| Crystal | Space group | Theory | Magnitude of CQ(Li) [MHz] | Highest ν_NQR(Li) [MHz] | Cl-site Vzz [×10²¹ V/m²] | Cl-site field-gradient asymmetry parameter | Magnitude of CQ(Cl) [MHz] | Highest ν_NQR(Cl) [MHz] |
|---|---|---|---|---|---|---|---|---|
| KLiPtCl6 (potassium lithium platinum chloride) | P312, trigonal | r2SCAN+rVV10 | 0.025 | 0.013 | 27.3 | 0.16 | 54.0 | 27.1 |